Computed values

a bilayer of MoCu₂S₄ was studied in r2SCAN+rVV10 (remark: this method failed a lab check: work of separation), where its interfacial work of separation equals 0.270 J/m2. Within r2SCAN, the strontium lanthanum palladium germanide SrLaPd₅Ge₂ [P4/mmm, No. 123] is found to have a L* of 76, an a* (CIELAB colour) of 1, a CIE 1976 b* coordinate of 8 and a CIELAB chroma of 8. Within HSE06, Pd_Cu in Rh₂PtCuAl₈ intermetallic [C222, No. 21] (1 out of 4) (remark: doubtful: it includes the strain energy of another functional's geometry) is found to have a substitution energy E_sub of -1.48 eV. Cmcm TaB(111) on Ia-3 Gd2O3(110) was studied in r2SCAN+rVV10, where its minimum interfacial distance equals 2.06 Å and its interface dipole potential step ΔV equals 2.49 eV.